{"formula": "Y2ScGa2", "sg": "P4/mbm", "xc": "r2SCAN meta-GGA", "modulus of rigidity (G) [GPa]": 51.8, "elastic modulus [GPa]": 125, "Poisson coefficient": 0.21, "crystal density [g/cm^3]": 5.05, "bulk modulus [GPa]": 71.8, "universal elastic anisotropy index": 0.53}
{"formula": "ZnPdO3", "sg": "R-3", "xc": "r2SCAN meta-GGA", "modulus of rigidity (G) [GPa]": 51, "elastic modulus [GPa]": 140}
{"formula": "Ta4BeB3", "sg": "Pmm2", "xc": "r2SCAN meta-GGA", "modulus of rigidity (G) [GPa]": 213, "elastic modulus [GPa]": 509}
{"formula": "Ta2NbSe4", "sg": "C2/m", "xc": "r2SCAN meta-GGA", "modulus of rigidity (G) [GPa]": 57.6, "elastic modulus [GPa]": 144, "Poisson coefficient": 0.25, "crystal density [g/cm^3]": 9.03, "bulk modulus [GPa]": 93.0, "universal elastic anisotropy index": 0.27}